First-principles data

At the BEEF-vdW level, Rb$_2$NaCoH$_6$ (P-3m1) shows an elastic tensor component C$_{33}$ of 48.12 GPa, an elastic tensor component C$_{44}$ of 3.83 GPa, a ν (Hill average) of 0.243, a polycrystalline P-wave velocity of 3.157 km s⁻¹, an isotropic aggregate V$_S$ of 1.841 km s⁻¹ and a Debye temperature from elastic wave velocities of 235.4 K.
According to MS2, rock-salt RbF has an elastic tensor component C$_{33}$ of 60.2 GPa, an elastic tensor component C$_{44}$ of 10.5 GPa and an elastic tensor component C$_{66}$ of 10.5 GPa. When RbF (Fm-3m) is measured, the C44 is 9.25 GPa (300 K).
At the r2SCANh level, hauerite (MnS$_2$) shows an elastic tensor component C$_{33}$ of 123 GPa, an elastic tensor component C$_{44}$ of 37.4 GPa and an elastic tensor component C$_{66}$ of 37.4 GPa.
According to vdW-DF-cx, stibnite Sb2S3 (Pnma) has an elastic tensor component C$_{33}$ of 60.2 GPa, an elastic tensor component C$_{44}$ of 33.3 GPa and an elastic tensor component C$_{66}$ of 10.5 GPa.
According to DFT-PBEsol, Y4Sn2N (I4/mmm) has an elastic tensor component C$_{33}$ of 144.4 GPa, an elastic tensor component C$_{44}$ of 22.02 GPa, a ν (Hill average) of 0.291, a polycrystalline P-wave velocity of 4.689 km s⁻¹, an isotropic aggregate V$_S$ of 2.548 km s⁻¹ and a Debye temperature from elastic wave velocities of 292.0 K.
According to DFT-PBEsol, LaNiGa5 (P4/mmm) has an elastic tensor component C$_{33}$ of 165.0 GPa, an elastic tensor component C$_{44}$ of 41.10 GPa, a ν (Hill average) of 0.251, a polycrystalline P-wave velocity of 4.627 km s⁻¹, an isotropic aggregate V$_S$ of 2.670 km s⁻¹ and a Debye temperature from elastic wave velocities of 335.2 K.
At the DFT-r2SCAN level, α-AgGaO2 (R-3m) shows an elastic tensor component C$_{33}$ of 449 GPa, an elastic tensor component C$_{44}$ of 13.9 GPa and an elastic tensor component C$_{66}$ of 82.2 GPa.
According to DFT-r2SCAN, wolframite InTaO$_4$ has an elastic tensor component C$_{33}$ of 314 GPa, an elastic tensor component C$_{44}$ of 79.5 GPa and an elastic tensor component C$_{66}$ of 75.1 GPa.